Computed values

W2S3Se (Pmc21) was studied in PET-OMAD-S+D3(BJ) (machine-learned potential), where its unit cell volume equals 205.8 Å³ and its number of formula units Z equals 2. Within optB86b-vdW, diamond cubic silicon is found to have a unit cell volume of 162.5 Å³ and a number of atoms in the cell of 8. Within MACE-MPA-0 (machine-learned potential), SnGe2SiO8 (Pm) is found to have a unit cell volume (12 atoms) of 119.7 Å³. Within HSE, Cd2Ge2AsP3 (C2) is found to have a unit cell volume of 370.6 Å³ and a number of formula units Z of 2. AuNb2Ta3 (P4/mmm) was studied in r²SCAN+SOC, where its unit cell volume (Z = 1) equals 107.0 Å³. CrCdTe2 (R3m) was studied in LDA, where its conventional cell volume (hexagonal axes) equals 368.0 Å³, its number of atoms in the cell equals 12 and its volume per atom equals 30.67 Å³. Pd6Fe (C2/m) was studied in r²SCAN, where its conventional cell volume (Z = 2) equals 204.8 Å³ and its volume per atom equals 14.63 Å³. Al4Ga2InSc3As10 (C2) was studied in GGA-PBEsol, where its unit-cell volume equals 990.3 Å³, its number of formula units Z equals 2 and its volume per atom equals 24.76 Å³. LiMgSiPN4 (I-4) was studied in r²SCAN+rVV10, where its unit-cell volume equals 157.4 Å³ and its number of formula units Z equals 2. Within GGA-PBEsol, AlCaSb (I4/mmm) is found to have a cell volume V (Z = 4) of 295.2 Å³. Cu8Ru (I4/mmm) was studied in PET-MAD-S 1.6 (machine-learned potential), where its volume of the conventional unit cell (Z = 2) equals 211.7 Å³. cubic Laves phase lanthanum dialuminide was studied in GGA-PBEsol, where its unit cell volume equals 523.9 Å³ and its number of atoms in the cell equals 24. TaMo3B2C2 (Amm2) was studied in r²SCAN, where its volume of the conventional unit cell (16 atoms) equals 168.5 Å³ and its volume per atom equals 10.53 Å³. Within GGA-PBE, AgLi3 (Fm-3m) is found to have a cell volume V of 270.7 Å³ and a number of atoms in the cell of 16. InGd3O6 (R-3) was studied in r²SCAN+rVV10, where its unit-cell volume (hexagonal axes, Z = 6) equals 895.2 Å³ and its volume per atom equals 14.92 Å³. Within GGA-PBEsol, PbAl2TiO6 (I-42m) is found to have a unit cell volume (20 atoms) of 200.9 Å³.